Computed values

With r2SCAN+rVV10 with HSE06 band edges, we obtain for an In vacancy in InBr3 (R-3, No. 148) a ZPL energy for electron capture by the 0 charge state of 2.00 eV, a Franck–Condon shift for electron capture at charge 0 of 0.92 eV, a PL peak position for radiative electron capture by the 0 charge state of 1.08 eV and a 300 K emission peak width (FWHM) for capture of a CBM electron by the 0 charge state of 0.52 eV.

With r2SCAN with HSE06 band edges, we obtain for a N-for-S substitution in olivine-type Mg2SiS4 (4c lattice site at (0.07, 0.25, 0.74) in reduced coordinates) (remark: further charges may be stable) a ZPL energy for electron capture by the 0 charge state of 3.08 eV, a Franck–Condon shift for electron capture at charge 0 of 0.85 eV, a mean phonon energy E_ph for capture of an electron by the 0 charge state of 46 meV, a Huang–Rhys factor S (lower bound, electron capture, q = 0) of 18.6, a classical barrier for electron capture by multiphonon emission at a center of charge 0 of 1.46 eV and a PL peak position for radiative electron capture by the 0 charge state of 2.23 eV.

Calculations on Sn on the Sr site in SrSnV2O8 (C2/c, No. 15) with r2SCAN with HSE06 band edges (remark: further charges may be stable) yield a ZPL energy for electron capture by the +1 charge state of 2.77 eV, a Franck–Condon shift for electron capture at charge +1 of 1.26 eV, a mean phonon energy E_ph for capture of an electron by the +1 charge state of 45 meV, a classical barrier for electron capture by multiphonon emission at a center of charge +1 of 0.45 eV, a PL peak position for radiative electron capture by the +1 charge state of 1.51 eV and a 300 K emission peak width (FWHM) for capture of a CBM electron by the +1 charge state of 0.67 eV.

With r2SCAN with HSE06 band edges, we obtain for a Sn-for-Bi substitution in α-Bi2Ti4O11 a zero-phonon line (ZPL) for hole capture at q = -1 of 1.87 eV, a reorganisation energy λ for hole capture by a centre of charge -1 of 0.94 eV, a mean energy of the phonons coupled to hole capture by a centre of charge -1 of 48 meV, a HR factor S, lower limit (h⁺ capture, charge state -1) of 19.8, a classical nonradiative hole-trapping barrier (defect charge -1 before capture) of 0.23 eV and a peak emission energy E_em for hole capture at charge -1 (if radiative) of 0.92 eV.